Calculated properties

HSE gives LiAlSnS4 in I-4 a volume of the conventional unit cell of 329.3 Å³ and a number of formula units Z of 2.
GGA-PBEsol gives LiCaSb in P4/nmm a cell volume of 146.3 Å³ and a number of atoms in the cell of 6.
HSE predicts that AgAlP₂Se₃S₃ in P3̄ has a unit cell volume (20 atoms) of 496.6 Å³.
r2SCAN+rVV10 gives ScIn₃S₆ in I4₁md a volume of the conventional unit cell of 1872 Å³ and a number of formula units Z of 8.
GGA-PBEsol predicts that InGa₃PAs₃ in Amm2 has a volume of the conventional unit cell (16 atoms) of 373.5 Å³.
r²SCAN predicts that Ta₂WZn in P4/mmm has a unit-cell volume (Z = 1) of 65.54 Å³.
r2SCAN+SOC gives TaNi₄Cu in F4̄3m a unit-cell volume (24 atoms) of 281.3 Å³.
PET-MAD-S 1.6+D3(BJ) (machine-learned potential) gives Se in P3₂21 a unit-cell volume of 264.2 Å³, a number of atoms in the cell of 9 and a volume per atom of 29.35 Å³.